crystal, symmetry, system, method, remark, result, measured
PtS6Br2, No. 2, -, r²SCAN+rVV10 shifted to the HSE06 gap, -, refractive index at 589 nm (at 3° from a) 2.31; refractive index at 589 nm (at 24° from c) 2.77; refractive index at 589 nm (at 49° from b) 2.91, -
Sr2Hf3O8, No. 12, temperature: 300 K, r²SCAN, -, frequency below which heat is carried in 100 nm grains (50%) 63 cm-1; frequency below which heat is carried in 100 nm grains (90%) 191 cm-1, -
TaPtSe5, Cmcm, "sheet, 2 layers", r²SCAN+D3(BJ), -, cleavage energy 0.40 J/m2, -
VNbO4, P2/c, "N substituting for O (next to 2 Nb and 1 V), 1 in 16", HSE06, -, calculated widest gap near the Fermi level 2.472 eV; calculated gap between filled and empty levels 2.472 eV; net spin moment of the cell 7 μB; largest spin moment on one atom 1.642 μB, -
tavorite LiCr(PO4)F, -, -, r²SCAN+U, -, volume 10.6 Å³/atom, -
Sc6Sb2Te3Se, No. 12, -, r²SCAN, -, "electrons per atom (filled shells, Sc 3d) 1.9; band centre from the Fermi level (filled shells, Sc 3d) -2.80 eV; electrons per atom (filled shells, Sb 5s) 1.6; band centre from the Fermi level (filled shells, Sb 5s) -10.15 eV; electrons per atom (filled shells, Sb 5p) 4.0; band centre from the Fermi level (filled shells, Sb 5p) -3.19 eV", -
Zr2CuSi4, No. 63, -, r²SCAN, -, resistivity times mean free path along worst axis 51.7 ×10⁻¹⁶ Ω m², -
Mo3RuCN3, Pm, -, GGA-PBEsol, without LO-TO splitting, top optical phonon 735 cm-1, -
YRhAg2, No. 139, -, r²SCAN, -, colour CIELAB (L*) 74; colour CIELAB (a*) 3; colour CIELAB (b*) -1; colour CIELAB (C*) 3, -
ordered Ba0.5Sr0.5O, No. 123, -, r²SCAN, -, bulk modulus 83 GPa, -
TlSe-type In0.5Ga0.5Se, -, -, r²SCAN+rVV10, -, volume 25.3 Å³/atom, -
Ba2DySbO6, Fm-3m, -, r²SCAN, 4f levels left out, gap slope with pressure 80.4 meV/GPa; calculated gap slope with log volume -11.8 eV; calculated least direct gap slope with log volume -11.8 eV; hydrostatic bulk modulus 147 GPa, -
BN, F-43m, C on N's site, r²SCAN, -, transition level above valence band (+1/0) -0.09 eV; transition level above valence band (0/-1) 0.59 eV, -
Ba4CaCu2O6(CO3), No. 38, -, r²SCAN, signs depend on the cell's orientation, Pockels coefficient (r13) 0.97 pm/V; Pockels coefficient (r51) 0.76 pm/V; Pockels coefficient (r33) -0.53 pm/V; Pockels coefficient (r42) 0.17 pm/V; Pockels coefficient (r23) 0.06 pm/V, -
BaTiN2, No. 129, -, r²SCAN, -, shear modulus 49 GPa; Young's modulus 129 GPa, -
ZnMnAlS4, No. 74, -, HSE06, -, calculated gap of one spin 2.39 eV, -
Ga2BNP2, No. 8, -, r²SCAN, -, energy of formation -0.39 eV/atom, -
ordered In1.5Ga4.5Sn, No. 71, -, r²SCAN, -, resistivity times mean free path along worst axis 18.6 ×10⁻¹⁶ Ω m², -
ordered Hf0.75Zr0.25Rh, No. 166, -, r²SCAN, -, wavelength (dip in reflectance) 440 nm; reflectance (dip in reflectance) 33 %, -
Na2MnNpCl8, No. 10, -, r²SCAN+U, -, calculated band gap 1.40 eV, -
LiTlThS3, No. 63, -, r²SCAN+rVV10, -, mean Bader charge (Li) 0.87 e; mean Bader charge (Tl) 0.65 e; mean Bader charge (Th) 2.35 e; mean Bader charge (S) -1.29 e, -
WRuZn, No. 129, -, r²SCAN, -, wavelength (dip in reflectance) 600 nm; reflectance (dip in reflectance) 54 %, -
KSb, No. 14, -, r²SCAN+rVV10, -, electron density of states mass 0.77 m_e; effective density of conduction states at 300 K 1.7e+19 per cm³; distance to the next conduction band 0.36 eV; hole mass 2.1 m_e; hole density of states mass 3.4 m_e; effective density of valence states at 300 K 1.5e+20 per cm³, -
Ti3P-type Ta3Si, -, -, r²SCAN, -, vibrational free energy (50 K) 36 meV/atom; vibrational free energy (100 K) 33 meV/atom; vibrational free energy (200 K) 15 meV/atom; vibrational free energy (298 K) -13 meV/atom; vibrational free energy (600 K) -140 meV/atom; vibrational free energy (1000 K) -368 meV/atom, -
BaSrMnTe3, No. 63, -, r²SCAN+rVV10, -, mean Bader charge (Ba) 1.44 e; mean Bader charge (Sr) 1.46 e; mean Bader charge (Mn) 0.87 e; mean Bader charge (Te) -1.26 e, -
AgGa3Al6, No. 36, -, r²SCAN, -, states at the Fermi level per eV per atom of its element (Ag 4d) 0.056; states at the Fermi level per eV per atom of its element (Ga 4s) 0.074; states at the Fermi level per eV per atom of its element (Ga 4p) 0.30; states at the Fermi level per eV per atom of its element (Al 3p) 0.24, -
La4SnTe4, No. 12, -, GGA-PBEsol, -, density of states within about 0.2 eV of the Fermi level 0.149 states/eV per atom, -
amorphous Ta54Nb46 oxide, -, -, r²SCAN+rVV10, a learned potential made the glass; the cells have voids, Cahill-Pohl minimum thermal conductivity at 300 K 0.71 W/(m K); Cahill-Pohl minimum thermal conductivity at high temperature 0.76 W/(m K); longitudinal speed of sound 3.94 km/s; transverse speed of sound 2.19 km/s, -
4H-Ge, P63/mmc, interstitial Li, HSE06, -, transition level above valence band (+1/0) 0.57 eV; transition level below conduction band (+1/0) 0.00 eV, "Ge (Fd-3m): defect level below the conduction band = 0.0093 eV (for Li, donor, interstitial, dilute limit)"
Cs2Rb3AgCl6, C2/m, -, r²SCAN+rVV10, -, energy above hull 72 meV/atom; cohesive energy 3.22 eV/atom; density 3.32 g/cm³, -
Ba3Hf2O5S2, I4/mmm, holes, r²SCAN + SOC, -, Seebeck coefficient at 900 K (doping 1e+18 per cm³) 790 μV/K; Seebeck coefficient at 900 K (doping 1e+19 per cm³) 592 μV/K; Seebeck coefficient at 900 K (doping 1e+20 per cm³) 393 μV/K; Seebeck coefficient at 900 K (doping 1e+21 per cm³) 193 μV/K, -
Cu2BS3, No. 36, -, r²SCAN, -, bulk modulus 104 GPa, -